Calculated properties

| crystal | symmetry | method | result |
|---|---|---|---|
| Ca3RhN3 | Cmcm | r2SCAN | ρ × λ (worst axis) 341 ×10⁻¹⁶ Ω m² |
| Ca4SiP | I4_1/amd | r2SCAN | ρ × λ (worst axis) 41.6 ×10⁻¹⁶ Ω m² |
| YSc2Cu2 | Cmcm | r2SCAN | ρ × λ (worst axis) 22.9 ×10⁻¹⁶ Ω m² |
| Y3Ir6P5 | Pmmn | r2SCAN | ρ × λ (worst axis) 139 ×10⁻¹⁶ Ω m² |
| Mg3Ni2Sn3 | Cmcm | r2SCAN | ρ × λ (worst axis) 19.5 ×10⁻¹⁶ Ω m² |
| Pd5Pt6Ag | Immm | r2SCAN | ρ × λ (worst axis) 7.94 ×10⁻¹⁶ Ω m²; transport spin polarization 8 % |
| RuRh2Al3 | P4/mmm | r2SCAN | ρ × λ (worst axis) 19.3 ×10⁻¹⁶ Ω m² |
| Mg3ZrIr4 | P4/mmm | r2SCAN | ρ × λ (worst axis) 11.4 ×10⁻¹⁶ Ω m² |
| CmZr2F12 | C2/m | r2SCAN | ρ × λ (worst axis) 544 ×10⁻¹⁶ Ω m²; transport spin polarization 100 % |
| MnCo4Ge6 | I-42m | r2SCAN | ρ × λ (worst axis) 43.9 ×10⁻¹⁶ Ω m²; transport spin polarization 4 % |
| Sc2AgSi3 | Fmmm | r2SCAN | ρ × λ (worst axis) 30.8 ×10⁻¹⁶ Ω m² |
| Zr6InC | R-3 | r2SCAN | ρ × λ (worst axis) 32.0 ×10⁻¹⁶ Ω m²; transport spin polarization 27 % |
| MgZn4Ga4 | I4/mmm | r2SCAN | ρ × λ (worst axis) 7.61 ×10⁻¹⁶ Ω m² |
| Ca3RhP2 | Pnma | r2SCAN | ρ × λ (worst axis) 380 ×10⁻¹⁶ Ω m² |
| Sc5ZrZn6 | Cmmm | r2SCAN | ρ × λ (worst axis) 16.6 ×10⁻¹⁶ Ω m²; transport spin polarization -27 % |
| Pd3InO6 | Cmmm | r2SCAN | ρ × λ (worst axis) 85.4 ×10⁻¹⁶ Ω m² |
| Ca6RhSb2 | P-62m | r2SCAN+rVV10 | ρ × λ (worst axis) 169 ×10⁻¹⁶ Ω m²; transport spin polarization -31 % |
| Zr3CoNi | C2/m | r2SCAN | ρ × λ (worst axis) 20.7 ×10⁻¹⁶ Ω m² |
| CaYSc2 | P4mm | r2SCAN | ρ × λ (worst axis) 90.5 ×10⁻¹⁶ Ω m²; transport spin polarization 4 % |
| MgZr4Co2In4 | P2/m | r2SCAN | ρ × λ (worst axis) 43.3 ×10⁻¹⁶ Ω m²; transport spin polarization 3 % |
| α-Ta5Si3 | - | r2SCAN | ρ × λ (worst axis) 18.2 ×10⁻¹⁶ Ω m² |
| Zr3Fe8Ge | R3m | r2SCAN | ρ × λ (worst axis) 35.5 ×10⁻¹⁶ Ω m²; transport spin polarization 6 % |
| Y3Ga4Al2 | C2/m | r2SCAN | ρ × λ (worst axis) 23.8 ×10⁻¹⁶ Ω m² |
| Am4Cm6O19 | Cm | r2SCAN | ρ × λ (worst axis) 217 ×10⁻¹⁶ Ω m²; transport spin polarization 100 % |